First-principles data

[r²SCAN] double perovskite Sr2TbRuO6: nearest neighbours (Ru–O) = 1.96 Å, nearest neighbours (Tb–O) = 2.23 Å, nearest neighbours (Sr–O) = 2.53 Å
[HSE] Sr2PdF6 (Cmce): electronic permittivity = 2.32, refractive index = 1.52, birefringence = 0.031, reflectance below the gap = 0.043, electronic polarisability = 10.2 Å³ per formula unit
[r²SCAN] copper iodate (P21): hole mass (along a) = 35 m_e
[r²SCAN] Rb2Li3AlO4 (Ibam): quadrupole coupling size (Al) = 7.45 MHz, highest NQR line (Al) = 2.24 MHz, field gradient Vzz (O) = 1.65 ×10²¹ V/m², field gradient's asymmetry (O) = 0.69, quadrupole coupling size (O) = 1.02 MHz, highest NQR line (O) = 0.285 MHz
[r²SCAN] LaYCu4 (Immm): interband ε2 (0.5 eV) = 94, interband ε2 (0.75 eV) = 76, interband ε2 (1 eV) = 45, interband ε2 (1.25 eV) = 30, interband ε2 (1.5 eV) = 19, interband ε2 (2 eV) = 7.1
[r²SCAN] NbWSbP (Imm2), in the NbWAsP lattice: density of states within about 0.2 eV of the Fermi level = 0.356 states/eV per atom, mean Fermi velocity = 5.390 10⁵ m/s, Drude plasma energy (mean over directions) = 4.410 eV, resistivity times mean free path, ρλ (mean over directions) = 15.30 10⁻¹⁶ Ω m²
[r²SCAN + SOC] NaBeAs (P63/mmc), n-type carriers: highest power factor over relaxation time (600 K) = 82 ×10¹⁰ W/(m K² s), highest power factor over relaxation time (900 K) = 130 ×10¹⁰ W/(m K² s)
[HISS] ScPt5P (P4/mmm): calculated band gap = 0.00 eV